DFT results

AlAgSi2As4 (I-4), temperature: 600, bands: hse06, carriers: electrons, doping: 19 by AMSET without the carriers' screening of phonons (r2SCAN's bands fitted to HSE06's, with spin-orbit coupling) => rate at which polar phonons scatter electrons in the pure crystal at 600 K 13.2 per ps, Seebeck coefficient with 10¹⁹ electrons per cm³ at 600 K by AMSET -279 μV/K